With r2SCAN meta-GGA, we obtain for SnCd4Se5 [#166] a conventional cell volume (hexagonal axes) of 714.6 Å³ and a number of formula units Z of 3.